DFT results

| formula | symmetry | theory | formation energy per atom [eV/atom] |
|---|---|---|---|
| Au5In4 | C2/m | DFT-r2SCAN | -0.13 |